Simulation summary

At the r2SCAN level, Ca2HfSnN4 [P2/m] shows a dimensionless Fröhlich coupling strength for electrons of 1.12, a polaronic binding energy of a conduction electron of 74 meV, an electron effective mass including polaronic renormalisation of 0.51 m_e, a hole–LO-phonon Fröhlich coupling αh of 1.38, a polaron binding energy for holes of 93 meV and an effective longitudinal optical phonon frequency of 66 meV. According to r2SCAN+U+rVV10, K2LiMoCl6 [R-3m] has an effective mass of conduction electrons within the a–b plane of 1.9 m_e and an electron m* (∥ c) of 5.1 m_e. At the r2SCAN level, Y5PS5 [C2/m] shows a 44 component of the elastic stiffness tensor in Voigt notation of 34.9 GPa, a 55 component of the elastic stiffness tensor in Voigt notation of 63.0 GPa, a 66 component of the elastic stiffness tensor in Voigt notation of 37.3 GPa, a 15 component of the elastic stiffness tensor in Voigt notation of -17.4 GPa, a 25 component of the elastic stiffness tensor in Voigt notation of 2.0 GPa and a 35 component of the elastic stiffness tensor in Voigt notation of 20.3 GPa. At the r2SCAN level, Ca3SeS2 [P-3m1] shows a specific heat at constant volume at 298 K of 0.530 J/g·K.